Computed values

Task: estimate the GGA-PBEsol result for A15 Ta.
Answer: unit cell volume (8 atoms) 145.2 Å³

Task: estimate the r2SCAN+rVV10 result for Li$_2$Bi$_4$Se$_7$ (P-3m1, trigonal).
Answer: volume of the unit cell 352.3 Å³, number of formula units Z 1 and volume per atom 27.10 Å³

Task: estimate the GGA-PBE result for TlAlH$_4$ (I4/mcm, tetragonal).
Answer: unit cell volume 290.2 Å³, number of atoms in the cell 24 and volume per atom 12.09 Å³

Task: estimate the r²SCAN result for TaW$_2$Au (P4/nmm, tetragonal).
Answer: unit cell volume 133.0 Å³ and number of formula units Z 2

Q: What does r²SCAN give for In$_3$GaAlAs$_5$ (R3m, rhombohedral)?
A: The volume of the unit cell (hexagonal axes, 30 atoms) is 785.0 Å³.

Task: estimate the LDA result for K$_2$NaNF$_6$ (Fm-3m, cubic).
Answer: volume of the conventional unit cell 487.4 Å³, number of formula units Z 4 and volume per atom 12.18 Å³

Q: What does GGA-PBEsol give for KBrF (I4/mmm, tetragonal)?
A: The unit cell volume is 281.9 Å³, the number of atoms in the cell is 12 and the volume per atom is 23.49 Å³.

Task: estimate the GGA-PBEsol result for Y5B (R-3m).
Answer: cell volume (hexagonal axes) 491.6 Å³ and number of formula units Z 3